First-principles data

When TiNi₇ in P6̄m2 is calculated with PBEsol+DMFT, the Sommerfeld coefficient γ is 65.432 mJ/(mol K²). We ran PBEsol+DMFT on Mo₃Ru₃Co₂ in Pmm2 and found that its Sommerfeld coefficient γ is 32.696 mJ/(mol K²). We ran PBEsol+DMFT on AlNiTe₂Br₂ in P1̄ and found that its Sommerfeld coefficient γ is 6.984 mJ/(mol K²). We ran PBEsol+DMFT on VPd₂Pt in P4/mmm and found that its Sommerfeld coefficient γ is 50.28 mJ/(mol K²). When MoAgCl₆ in R3̄ is calculated with PBEsol+DMFT, the Sommerfeld coefficient γ is 39.600 mJ/(mol K²). When Ir₂CoZn in I4̄m2 is calculated with PBEsol+DMFT, the Sommerfeld coefficient γ is 9.428 mJ/(mol K²). We ran PBEsol+DMFT on Hf₄Ni in I4/mmm and found that its Sommerfeld coefficient γ is 12.530 mJ/(mol K²). When Ti₂Ta₂N₃ in I4/mmm is calculated with PBEsol+DMFT, the Sommerfeld coefficient γ is 9.338 mJ/(mol K²).